First-principles data

| crystal | symmetry | theory | conventional cell volume (Z = 2) [Å³] |
|---|---|---|---|
| tetragonal GaZnMg | I-4m2, No. 119 | DFT (PBEsol) | 124.4 |